Simulation summary

GGA-PBEsol run on Mg3Zn2Se5 (I-4m2, no. 119) finished: volume of the unit cell = 492.2 Å³, number of atoms in the cell = 20, volume per atom = 24.61 Å³
GGA-PBEsol run on In5Ga2PAs6 (R3m, no. 160) finished: unit cell volume (hexagonal axes) = 1102 Å³, number of atoms in the cell = 42, volume per atom = 26.25 Å³
r2SCAN+rVV10 run on Mn3AlTe6 (Pm, no. 6) finished: volume of the unit cell (10 atoms) = 282.3 Å³
GGA-PBE run on LaAuPb (F-43m, no. 216) finished: unit cell volume (Z = 4) = 356.6 Å³
GGA-PBEsol run on BaCeCo2O6 (P4/mmm) finished: volume of the conventional unit cell = 109.3 Å³, number of formula units Z = 1
Stillinger-Weber (force field) run on Cd3Zn3Se3TeS2 (Cm, no. 8) finished: unit cell volume = 601.0 Å³, number of atoms in the cell = 24
r2SCAN meta-GGA run on Ti5CoSb2 (I4/mcm, no. 140) finished: unit cell volume = 553.9 Å³, number of formula units Z = 4, volume per atom = 17.31 Å³
optB86b-vdW run on 1T-TaS2 (P-3m1) finished: unit cell volume (Z = 1) = 57.51 Å³
GGA-PBEsol run on MgCdZn2O4 (P3m1, no. 156) finished: unit cell volume (16 atoms) = 206.0 Å³
r2SCAN meta-GGA run on Pd10MgZn (C2/m, no. 12) finished: cell volume V = 356.6 Å³, number of atoms in the cell = 24
GGA-PBEsol run on Ga3AlSb4 (P3m1) finished: volume of the unit cell (8 atoms) = 229.3 Å³
LAK run on D022 TaNi3 finished: unit cell volume (8 atoms) = 100.9 Å³, volume per atom = 12.61 Å³
GGA-PBEsol run on Ti2WCN2 (Imm2, no. 44) finished: unit cell volume (12 atoms) = 116.3 Å³
r2SCAN+rVV10 run on LaAlSiS5 (P21/c, no. 14) finished: conventional cell volume (Z = 4) = 687.4 Å³
r2SCAN meta-GGA run on TaNb2W3 (P4/mmm, no. 123) finished: unit cell volume = 100.7 Å³, number of formula units Z = 1, volume per atom = 16.79 Å³
r2SCAN+rVV10 run on YbLuCuSe3 (Cmcm, no. 63) finished: unit-cell volume = 522.0 Å³, number of formula units Z = 4